DFT results

compound  symmetry  system  functional  remark  result
Ti6HfAl  P-3m1  2 + 2 superlattice  r2SCAN  -  DOS within ~0.4 eV of E$_{F}$ 1.016 states/eV per atom
AsBi$_{2}$SbY$_{4}$  Cmmm  -  HSE06  -  DOS within ~0.4 eV of E$_{F}$ 0.099 states/eV per atom; ω$_{max}$(Γ) of the simulation cell 195.8 cm^-1; enthalpy of mixing ΔH$_{mix}$ from the Cmmm end members Y$_{4}$AsSb$_{3}$ and Y$_{4}$AsBi$_{3}$ 10.49 meV per atom
AuSn  Fm$\bar{3}$m  -  LDA (VWN)  doubtful  DOS within ~0.4 eV of E$_{F}$ 0.515 states/eV per atom
AuPt$_{3}$Sn$_{8}$  R$\bar{3}$  under an applied pressure of 4.5 GPa  PBEsol  -  DOS within ~0.4 eV of E$_{F}$ 0.481 states/eV per atom